Formula	Space group	Case	Functional	Electron mobility in the photodiode [cm²/(V s)]	Photodiode hole mobility μ_h [cm²/(V s)]
RbNbS2	No. 194	wavelength: 850, thickness: 1500, diameter: 20, bias: 2, gap: HSE06, bands: hse06	AMSET (on HSE06's bands)	85.8	135.9
BaCeP2	R-3m	wavelength: 850, thickness: 1500, diameter: 20, bias: 2, gap: HSE06, bands: hse06	AMSET (on HSE06's bands)	46.5	44.0
BaS2	No. 15	-	AMSET (on r²SCAN's bands)	16.9	2.5